Simulation summary

Q: What does r²SCAN with HSE06 band edges give for a Mo dopant on an As site (Mo_As) in NaW2O9As [P212121] (defect formation energy minimized over growth conditions) (remark: further charges may be stable)?
A: The E_form at the VBM (q = +1) is -2.13 eV and the E_form at the VBM (q = 0) is 1.07 eV.

Task: estimate the r²SCAN with HSE06 band edges result for Re on Si's site in 3C-SiC [F-43m] (in the growth that favours it most).
Answer: E_form at the VBM (q = +1) 2.42 eV, E_form at the VBM (q = 0) 4.65 eV and E_form at the VBM (q = -1) 7.41 eV

Task: estimate the r²SCAN with HSE06 band edges result for a P vacancy (V_P) in Cd2GeP4 [Pnma] (4c site at fractional coordinates (0.1, 0.25, 0.96), growth optimized for forming this defect).
Answer: E_form at the VBM (q = +1) 0.94 eV, E_form at the VBM (q = 0) 1.53 eV, E_form at the VBM (q = -1) 2.20 eV, E_form at the VBM (q = -2) 3.22 eV and E_form at the VBM (q = -3) 4.54 eV

Task: estimate the r²SCAN with HSE06 band edges result for a Zr dopant on a Dy site (Zr_Dy) in Bi2DyO4I [P4/mmm] (defect formation energy minimized over growth conditions).
Answer: E_form at the VBM (q = +1) -1.19 eV and E_form at the VBM (q = 0) 0.98 eV

Q: What does r²SCAN+rVV10 with HSE06 band edges give for a Cr dopant on a Sb site (Cr_Sb) in stibnite Sb2S3 [Pnma] (4c site at fractional coordinates (0.35, 0.25, 0.96), growth optimized for forming this defect)?
A: The E_form at the VBM (q = +3) is 0.87 eV, the E_form at the VBM (q = +2) is 1.00 eV, the E_form at the VBM (q = +1) is 0.91 eV, the E_form at the VBM (q = 0) is 0.86 eV and the E_form at the VBM (q = -1) is 2.23 eV.

Q: What does r²SCAN with HSE06 band edges give for a Si dopant on an Al site (Si_Al) in chalcopyrite Ga0.5Al0.5N (defect formation energy minimized over growth conditions)?
A: The E_form at the VBM (q = +1) is -2.65 eV and the E_form at the VBM (q = 0) is 1.53 eV.

Task: estimate the r²SCAN with HSE06 band edges result for a La dopant on a Ca site (La_Ca) in ScAgCaS3 [P21/m] (defect formation energy minimized over growth conditions).
Answer: E_form at the VBM (q = +1) -0.53 eV and E_form at the VBM (q = 0) 1.01 eV

Q: What does r²SCAN with HSE06 band edges give for the H interstitial (H_i) in BaGaBO3F2 [P63/m] (defect formation energy minimized over growth conditions)?
A: The E_form at the VBM (q = +1) is -2.24 eV and the E_form at the VBM (q = -1) is 7.33 eV.

Task: estimate the r²SCAN with HSE06 band edges result for a Sb dopant on a Si site (Sb_Si) in FeSi-type RuSi [P213] (defect formation energy minimized over growth conditions) (remark: further charges may be stable).
Answer: E_form at the VBM (q = +1) 1.12 eV and E_form at the VBM (q = 0) 1.77 eV

Task: estimate the r²SCAN with HSE06 band edges result for the H interstitial (H_i) in Ta7BiO19 [P-6c2] (defect formation energy minimized over growth conditions).
Answer: E_form at the VBM (q = +1) -2.11 eV and E_form at the VBM (q = -1) 5.17 eV

Task: estimate the r²SCAN+rVV10 with HSE06 band edges result for an In vacancy (V_In) in ordered In0.5Al0.5Sb [P-4m2] (defect formation energy minimized over growth conditions).
Answer: E_form at the VBM (q = -1) 2.80 eV, E_form at the VBM (q = -2) 3.13 eV and E_form at the VBM (q = -3) 3.94 eV

Task: estimate the r²SCAN with HSE06 band edges result for Si on Ga's site in MgGa2GeN4 [I-42m] (in the growth that favours it most).
Answer: E_form at the VBM (q = +1) -1.26 eV and E_form at the VBM (q = 0) 2.13 eV